compound	symmetry	method	result
Zn<sub>3</sub>K<sub>2</sub>O<sub>4</sub>	C2/c, no. 15	r²SCAN	average partial charge on potassium by Bader partitioning 0.83 e; average partial charge on zinc by Bader partitioning 1.22 e; average partial charge on oxygen by Bader partitioning -1.33 e
SrCrF5	C2/c	r2SCAN+U	average partial charge on strontium by Bader partitioning 1.75 e; average partial charge on chromium by Bader partitioning 2.08 e; average partial charge on fluorine by Bader partitioning -0.77 e
AuPd<sub>2</sub>Mg<sub>8</sub>	Immm, no. 71	r²SCAN	average partial charge on magnesium by Bader partitioning 1.45 e; average partial charge on palladium by Bader partitioning -3.86 e; average partial charge on gold by Bader partitioning -3.88 e
AlInZnTe<sub>2</sub>Se<sub>2</sub>	P1, no. 1	r2SCAN+rVV10	average partial charge on zinc by Bader partitioning 0.70 e; average partial charge on indium by Bader partitioning 0.97 e; average partial charge on aluminum by Bader partitioning 2.11 e; average partial charge on tellurium by Bader partitioning -0.83 e; average partial charge on selenium by Bader partitioning -1.06 e
HfNi2ZnSb2	I-42d	r²SCAN	average partial charge on hafnium by Bader partitioning 1.60 e; average partial charge on nickel by Bader partitioning -0.67 e; average partial charge on zinc by Bader partitioning 0.48 e; average partial charge on antimony by Bader partitioning -0.37 e
ordered RbTe<sub>0.5</sub>S<sub>1.5</sub>	P2<sub>1</sub>/c, no. 14	r2SCAN+rVV10	average partial charge on rubidium by Bader partitioning 0.82 e; average partial charge on tellurium by Bader partitioning 1.18 e; average partial charge on sulfur by Bader partitioning -0.94 e
C<sub>4</sub>H<sub>6</sub>N<sub>2</sub>O	C2/c, no. 15	r2SCAN+rVV10	average partial charge on carbon by Bader partitioning 0.60 e; average partial charge on hydrogen by Bader partitioning 0.25 e; average partial charge on oxygen by Bader partitioning -1.19 e; average partial charge on nitrogen by Bader partitioning -1.34 e
Hg<sub>3</sub>Fr<sub>2</sub>Cl<sub>8</sub>	Cm, no. 8	r2SCAN+rVV10	average partial charge on francium by Bader partitioning 0.89 e; average partial charge on mercury by Bader partitioning 0.86 e; average partial charge on chlorine by Bader partitioning -0.55 e